1. C$_{16}$H$_{10}$FNOS (P$\bar{1}$): r²SCAN+rVV10 shifted to the HSE06 gap refractive index at long wavelengths 1.87, electronic permittivity 3.51, refractive index at 589 nm 1.97, birefringence at long wavelengths 0.562, birefringence at 589 nm 0.709, Abbe number 10
2. C$_8$H$_5$N$_4$NaO$_4$ (P$\bar{1}$): r²SCAN+rVV10 shifted to the HSE06 gap refractive index at long wavelengths 1.85, electronic permittivity 3.44, refractive index at 589 nm 2.12, birefringence at long wavelengths 0.644, birefringence at 589 nm 1.125, onset of direct absorption at 1 per μm 2.45 eV
3. imiterite (Ag$_2$HgS$_2$): r²SCAN shifted to the HSE06 gap refractive index at long wavelengths 2.89, electronic permittivity 8.37, refractive index at 589 nm 3.24, birefringence at long wavelengths 0.253, birefringence at 589 nm 0.351, onset of direct absorption at 1 per μm 1.70 eV
4. RbPaCl6 (R-3m): r²SCAN+rVV10 shifted to the HSE06 gap refractive index at long wavelengths 1.77, electronic permittivity 3.15, refractive index at 589 nm 1.82, birefringence at long wavelengths 0.018, birefringence at 589 nm 0.019, Abbe number 25
5. C23H14Br2O (P-1): r²SCAN+rVV10 shifted to the HSE06 gap refractive index at long wavelengths 1.91, electronic permittivity 3.64, refractive index at 589 nm 2.00, birefringence at long wavelengths 0.377, birefringence at 589 nm 0.467, Abbe number 12
6. CoPd$_3$O$_6$ (Cmmm): r²SCAN+U shifted to the HSE06 gap refractive index at long wavelengths 3.33, electronic permittivity 11.1, refractive index at 589 nm 3.98, birefringence at long wavelengths 0.262, birefringence at 589 nm 0.176, onset of direct absorption at 1 per μm 1.40 eV
7. MnCaP4O12 (C2/c): r²SCAN+U shifted to the HSE06 gap refractive index at long wavelengths 1.58, electronic permittivity 2.49, refractive index at 589 nm 1.59, birefringence at long wavelengths 0.022, birefringence at 589 nm 0.023, Abbe number 75
8. C$_5$H$_{11}$GdO$_8$ (P2$_1$/m): r²SCAN+rVV10 shifted to the HSE06 gap refractive index at long wavelengths 1.57, electronic permittivity 2.48, refractive index at 589 nm 1.59, birefringence at long wavelengths 0.153, birefringence at 589 nm 0.161, Abbe number 65
9. C$_{12}$H$_{20}$N$_2$O (P2$_1$): r²SCAN+rVV10 shifted to the HSE06 gap refractive index at long wavelengths 1.69, electronic permittivity 2.87, refractive index at 589 nm 1.73, birefringence at long wavelengths 0.193, birefringence at 589 nm 0.225, Abbe number 27
10. C$_{12}$H$_{14}$N$_2$O$_2$S (P2$_1$): r²SCAN+rVV10 shifted to the HSE06 gap refractive index at long wavelengths 1.77, electronic permittivity 3.12, refractive index at 589 nm 1.80, birefringence at long wavelengths 0.094, birefringence at 589 nm 0.104, Abbe number 29
11. Al$_2$(HPO$_3$)$_3$ (P6$_3$/m): r²SCAN shifted to the HSE06 gap refractive index at long wavelengths 1.57, electronic permittivity 2.47, refractive index at 589 nm 1.58, birefringence at long wavelengths 0.022, birefringence at 589 nm 0.022, Abbe number 79
12. RbMgFe2Br8 (P1): r²SCAN+U+rVV10 shifted to the HSE06 gap refractive index at long wavelengths 1.91, electronic permittivity 3.64, refractive index at 589 nm 2.05, birefringence at long wavelengths 0.032, birefringence at 589 nm 0.088, onset of direct absorption at 1 per μm 2.29 eV
13. CsEuVS4 (P21/m): r²SCAN+rVV10 shifted to the HSE06 gap refractive index at long wavelengths 2.52, electronic permittivity 6.37, refractive index at 589 nm 2.21, birefringence at long wavelengths 0.354, birefringence at 589 nm 0.337, onset of direct absorption at 1 per μm 1.31 eV
14. YAg$_3$S$_3$ (R$\bar{3}$): r²SCAN shifted to the HSE06 gap refractive index at long wavelengths 2.66, electronic permittivity 7.05, refractive index at 589 nm 2.97, birefringence at long wavelengths 0.062, birefringence at 589 nm 0.039, onset of direct absorption at 1 per μm 2.29 eV
15. CaGeF$_4$ (Amm2): r²SCAN shifted to the HSE06 gap refractive index at long wavelengths 1.65, electronic permittivity 2.71, refractive index at 589 nm 1.67, birefringence at long wavelengths 0.030, birefringence at 589 nm 0.029, Abbe number 39
16. Li2BeI4 (I-42m): r²SCAN shifted to the HSE06 gap + spin-orbit coupling refractive index at long wavelengths 1.87, electronic permittivity 3.51, refractive index at 589 nm 1.92, birefringence at long wavelengths 0.016, birefringence at 589 nm 0.017, Abbe number 27
17. Ba$_3$Nb$_6$Si$_4$O$_{26}$ (P$\bar{6}$2m): r²SCAN shifted to the HSE06 gap refractive index at long wavelengths 2.00, electronic permittivity 4.02, refractive index at 589 nm 2.07, birefringence at long wavelengths 0.118, birefringence at 589 nm 0.142, Abbe number 22
18. SrC$_4$O$_4$·3H$_2$O (P$\bar{1}$): r²SCAN+rVV10 shifted to the HSE06 gap refractive index at long wavelengths 1.74, electronic permittivity 3.03, refractive index at 589 nm 1.79, birefringence at long wavelengths 0.344, birefringence at 589 nm 0.399, Abbe number 19
19. CeSiBO5 (P31): r²SCAN+U shifted to the HSE06 gap refractive index at long wavelengths 1.71, electronic permittivity 2.92, refractive index at 589 nm 1.72, birefringence at long wavelengths 0.007, birefringence at 589 nm 0.007, Abbe number 82
20. Rb$_3$Pb$_2$SnCl$_9$ (P$\bar{3}$m1): r²SCAN shifted to the HSE06 gap + spin-orbit coupling refractive index at long wavelengths 2.05, electronic permittivity 4.21, refractive index at 589 nm 2.21, birefringence at long wavelengths 0.002, birefringence at 589 nm 0.020, onset of direct absorption at 1 per μm 1.30 eV
21. CsMgSb (P4/nmm): r²SCAN+rVV10 shifted to the HSE06 gap refractive index at long wavelengths 2.70, electronic permittivity 7.31, refractive index at 589 nm 3.21, birefringence at long wavelengths 0.108, birefringence at 589 nm 0.274, onset of direct absorption at 1 per μm 1.97 eV
22. RaNb$_2$O$_6$ (P2$_1$/c): r²SCAN shifted to the HSE06 gap refractive index at long wavelengths 2.13, electronic permittivity 4.55, refractive index at 589 nm 2.19, birefringence at long wavelengths 0.076, birefringence at 589 nm 0.092, Abbe number 27
23. TcSe3O4 (Pm): r²SCAN+rVV10 shifted to the HSE06 gap refractive index at long wavelengths 3.25, electronic permittivity 10.6, refractive index at 589 nm 2.47, birefringence at long wavelengths 1.900, birefringence at 589 nm 0.911, onset of direct absorption at 1 per μm 0.65 eV
24. RbNa$_2$AsO$_4$ (I$\bar{4}$2m): r²SCAN shifted to the HSE06 gap refractive index at long wavelengths 1.59, electronic permittivity 2.53, refractive index at 589 nm 1.61, birefringence at long wavelengths 0.004, birefringence at 589 nm 0.005, Abbe number 53
25. KSn$_2$(AsO$_4$)$_3$ (R$\bar{3}$c): r²SCAN shifted to the HSE06 gap refractive index at long wavelengths 1.68, electronic permittivity 2.81, refractive index at 589 nm 1.70, birefringence at long wavelengths 0.017, birefringence at 589 nm 0.017, Abbe number 44
26. PuTa$_3$O$_{10}$ (Fddd): r²SCAN shifted to the HSE06 gap refractive index at long wavelengths 2.01, electronic permittivity 4.03, refractive index at 589 nm 2.04, birefringence at long wavelengths 0.132, birefringence at 589 nm 0.139, Abbe number 41
27. LiCuU$_2$O$_2$Se$_2$ (P$\bar{4}$m2): r²SCAN shifted to the HSE06 gap refractive index at long wavelengths 2.99, electronic permittivity 8.92, refractive index at 589 nm 2.68, birefringence at long wavelengths 0.175, birefringence at 589 nm 0.057, onset of direct absorption at 1 per μm 1.49 eV
28. CaYAgSe$_3$ (P2$_1$/m): r²SCAN shifted to the HSE06 gap refractive index at long wavelengths 2.59, electronic permittivity 6.70, refractive index at 589 nm 2.84, birefringence at long wavelengths 0.025, birefringence at 589 nm 0.050, onset of direct absorption at 1 per μm 2.23 eV
29. TiGe$_2$O$_6$ (C2/c): r²SCAN shifted to the HSE06 gap refractive index at long wavelengths 1.86, electronic permittivity 3.47, refractive index at 589 nm 1.90, birefringence at long wavelengths 0.107, birefringence at 589 nm 0.119, Abbe number 32
30. BaAl2H8 (R-3m): r²SCAN shifted to the HSE06 gap refractive index at long wavelengths 1.80, electronic permittivity 3.23, refractive index at 589 nm 1.84, birefringence at long wavelengths 0.010, birefringence at 589 nm 0.010, Abbe number 25
31. beta-InSe: r²SCAN+rVV10 shifted to the HSE06 gap refractive index at long wavelengths 2.73, electronic permittivity 7.48, refractive index at 589 nm 2.98, birefringence at long wavelengths 0.175, birefringence at 589 nm 0.107, onset of direct absorption at 1 per μm 1.30 eV; vs measured: electronic permittivity 6.7 (β, in the basal plane, 298 K, Lorentz oscillator reflectance fit)
32. KUBr$_6$ (C2/m): r²SCAN+rVV10 shifted to the HSE06 gap refractive index at long wavelengths 1.91, electronic permittivity 3.65, refractive index at 589 nm 2.00, birefringence at long wavelengths 0.028, birefringence at 589 nm 0.032, Abbe number 11